monoclinic LiAgP₂ (lithium silver phosphide) (Cc) by hybrid DFT (HSE06) → calculated minimum direct band gap 1.06 eV, calculated energy gap including spin-orbit interaction 0.51 eV
SrCa2WO6 (R3) by DFT (r2SCAN) → spontaneous polarisation 58.1 μC/cm2, upper-bound estimate of the polarization reversal barrier E_b 39.6 meV atom⁻¹, upper limit on the depth of the polar energy well 16.4 meV atom⁻¹, upper bound on the ideal switching field 31.3 MV/cm, energy of the nonpolar reference structure relative to the polar phase 16.4 meV atom⁻¹
monoclinic RbCu₃S₂ (rubidium copper sulfide) (C2/m) by HSE06 + spin-orbit coupling → S (undoped, 900 K) -376 uV/K
monoclinic ordered GeSe₀.₂₅S₁.₇₅ (0 0 1) surface (C2/c) by r2SCAN+rVV10 → surface IP 6.18 eV
PdCoO₂(01-12) (R-3m)/ZnGa₂O₄(110) (Fd-3m) by r2SCAN+rVV10 (remark: this method failed a lab check: work of separation) → work of interfacial separation 1.33 J m⁻²
rhombohedral Na₄Sn₂Si₃O₁₂ (R-3c) by DFT (r2SCAN) → r2SCAN gap without SOC 4.11 eV
Ru(10-10) (P6₃/mmc)/MgB₄(001) (Pnma) stack by r2SCAN+rVV10 with HSE06 band edges (remark: this method failed a lab check: a barrier's change between two metals on one substrate) → n-type SBH 0.838 eV, p-type SBH -0.164 eV
hexagonal intermetallic LuIn₂ (P6/mmm) by DFT (PBEsol) → largest normal-mode wavenumber at the simulation cell's Brillouin-zone center 170.1 cm^-1
orthorhombic TiSn₇O₁₆ (titanium tin oxide) (Immm), molybdenum on the tin site (Mo_{Sn}) by the study of a defect (r2SCAN, against HSE06's band edges) → defect formation energy (DFE) with E_F at the center of the band gap, under defect-favoring growth conditions -0.78 eV
orthorhombic intermetallic Ca₃Ni (Pnma) by DFT (r2SCAN) → stiffness coefficient c44 12.7 GPa, stiffness coefficient c55 13.8 GPa, stiffness coefficient c66 9.7 GPa
orthorhombic V₄Fe₂Si₅ (vanadium iron silicide) (Ibam) by DFT (r2SCAN) → 1D u_rms(V) at 0 K 0.040 Å, 1D u_rms(Fe) at 0 K 0.039 Å, 1D u_rms(Si) at 0 K 0.045 Å
monoclinic C₁₃H₉ClF₅N (Pc) by r2SCAN+rVV10 → ΔH_f -0.41 eV/atom
wurtzite-kesterite CZSiS, zinc monovacancy (V_{Zn}), in the growth regime where the defect forms most readily by r2SCAN with HSE06 band edges (remark: further charges may be stable) → defect formation energy E^f for a mid-gap Fermi level -0.03 eV
MnAl (Pm-3m), +2% biaxial strain in the (111) plane, other dimensions held by TPSS → magnetization M 1.60 Bohr magnetons per atom
orthorhombic CsTaB₂O₆ (Pmn2₁), tungsten on the tantalum site (W_{Ta}) by r2SCAN with HSE06 band edges → unpaired electron count at charge +1 0.00, unpaired electron count at charge 0 1, unpaired electron count at charge -1 2
hexagonal Ta₃W₂N₅ (tantalum tungsten nitride) (P-6m2) by BEEF-vdW → D(E) averaged from about 0.4 eV below to about 0.4 eV above E_F 0.372 states/eV per atom
TaNiIr2 (P4/mmm) by r2SCAN + spin-orbit coupling → spin magnetization 0.14 T
tetragonal PtVO₄ (platinum vanadium oxide) (I4₁md), transition: Néel by HSE06 fit to orders → paramagnetic Curie temperature θ_p by energy-mapping analysis with HSE06 4 K
rock-salt aluminium nitride by DFT (r2SCAN) → stiffness coefficient c11 468 GPa, stiffness coefficient c12 181 GPa, stiffness coefficient c44 339 GPa
scheelite-type strontium molybdate(VI) by r2SCAN-L → calculated electronic band gap 3.74 eV
tetragonal Cu₅S₄ (copper sulfide) (I-42m) by DFT (r2SCAN) → worst-axis resistivity scaling figure of merit ρ_0 × λ 15.2 ×10⁻¹⁶ Ω m²
monoclinic PuBr₂Cl₃ (Cm) by r2SCAN+rVV10 → ΔH_f -1.50 eV/atom
cubic yttrium(III) oxide (Ia-3), nitrogen on the oxygen site adjacent to nitrogen on the oxygen site (N_{O}–N_{O}) by DFT (r2SCAN) (remark: N_O–N_O(+4) may not be converged; the host may rearrange around N_O–N_O(+4)) → binding energy E_b (N_{O}•• + N_{O}•• -> (N_{O}-N_{O})••••, > 0 is attractive) 3.15 eV
PbNi(SeO3)2 (Pnma) by hybrid DFT (HSE06) → calculated minimum direct band gap 4.55 eV, calculated energy gap including spin-orbit interaction 4.10 eV